{"compound": "Ge2As2Te5", "space_group": "P-3m1", "method": "G0W0 from HSE06 with spin-orbit coupling", "E_inv (G0W0, negative for inverted bands) [eV]": 0.48, "energy margin of the topological classification (G0W0) [eV]": 0.48}